DFT results

Crystal  Symmetry  Case  Theory  Orientation-averaged phonon thermal conductivity at 300 K from the Boltzmann transport equation using r²SCAN and a modified mass for one element [W/m·K]  Lattice thermal conductivity along the most conductive direction at 300 K (BTE, r2SCAN, atomic mass of one element changed) [W/m·K]  Lowest directional κL at 300 K (r2SCAN, phonon BTE, mass of one element altered) [W/m·K]  Ratio of maximum to minimum directional lattice thermal conductivity at 300 K from the Boltzmann transport equation with r2SCAN and an altered atomic mass for one element  κ_lat (avg., isotopically pure, 300 K, r2SCAN-BTE, mass of one element modified) [W/m·K]  Average phonon linewidth-to-frequency ratio at 300 K from the r2SCAN Boltzmann transport equation with the mass of one element modified [%]
MgHgTe2  No. 122  temperature: 300, mass of: Mg, mass: 200.6  Boltzmann equation in r2SCAN, with Mg's mass set to 200.6  1.15  1.18  1.13  1.04  1.15  3.60